Calculated properties

strontium chromium rhenium oxide (Sr$_{2}$CrReO$_{6}$) in Fm$\bar{3}$m, (1 0 0) slab, top layer Sr$_{2}$O$_{2}$, then CrReO$_{4}$ | r²SCAN | work function: 2.02 eV
Co4Cu, (110) film, about 12 Å thick ({210} on the underlying cubic axes), with Ni for the outermost Co | GGA-PBEsol | work function: 4.51 eV
copper tin antimonide (Cu$_{3}$Sn$_{2}$Sb) in P6$_{3}$/mmc, (10$\bar{1}$3) slab | r²SCAN | work function: 4.39 eV
intermetallic Zr$_{2}$NbZn in P4/mmm, (1 0 1) slab, top layer a half layer of Nb, then Zr | r²SCAN | work function: 3.47 eV
Nb3S5 in P1, (01-1) surface, ending in Nb over 5 S | r²SCAN | work function: 3.58 eV
Sc$_{5}$As$_{4}$Se in Immm, (0 1 0) slab | r²SCAN | work function: 3.74 eV
FeCoAl2 in I4/mmm, (101) surface, ending in Al over Co | r²SCAN | work function: 4.61 eV
TaRu in Cmmm, (010) surface, 10.1 Å film | r²SCAN | work function: 4.05 eV